Simulation summary

TaMnCo2 (Fm-3m), double counting: fixed, kelvin: 600 | PBEsol+DMFT at 600 K with a fixed double counting | magnetic-ion share of the DMFT DOS at the gap edge where that share is smaller (0 if gapless or if a wide band sets the gap): 0.0 %
BaCo2Al9 (P6/mmm, hexagonal), double counting: fixed, kelvin: 600 | PBEsol+DMFT at 600 K with a fixed double counting | magnetic-ion share of the DMFT DOS at the gap edge where that share is smaller (0 if gapless or if a wide band sets the gap): 0.0 %
RbMn2AsS (I4mm, tetragonal), double counting: following, kelvin: 600 | PBEsol+DMFT at 600 K | magnetic-ion share of the DMFT DOS at the gap edge where that share is smaller (0 if gapless or if a wide band sets the gap): 26 %
LiCrSe2 (P-3m1, trigonal), double counting: following, kelvin: 600 | PBEsol+DMFT at 600 K | magnetic-ion share of the DMFT DOS at the gap edge where that share is smaller (0 if gapless or if a wide band sets the gap): 40 % | DMFT lasting moment m averaged over the Cr sites: 3.2 Bohr magnetons